First-principles data

crystal & space group & system & theory & RPBE adsorption energy of H2O [eV] & RPBE adsorption energy of NH3 [eV] & difference in adsorption energies ΔΔE_ads(H2O − NH3) at the RPBE level [eV] \\
\hline
Ir-Pd-Pt-Cu compound IrPd12Pt12Cu7 & Pm-3m, no. 221 & (111) surface, slab: large & RPBE & -0.27 & -1.05 & 0.79 \\